Computed values

| compound | space group | theory | ε<sub>2</sub> at 0.5 eV excluding the intraband (Drude) term | ε<sub>2</sub> at 0.75 eV excluding the intraband (Drude) term | ε<sub>2</sub> at 1 eV excluding the intraband (Drude) term | ε<sub>2</sub> at 1.25 eV excluding the intraband (Drude) term | ε<sub>2</sub> at 1.5 eV excluding the intraband (Drude) term | ε<sub>2</sub> at 2 eV excluding the intraband (Drude) term |
|---|---|---|---|---|---|---|---|---|
| hexagonal RuY<sub>2</sub> | P-62m | r2SCAN meta-GGA | 89 | 61 | 35 | 25 | 26 | 24 |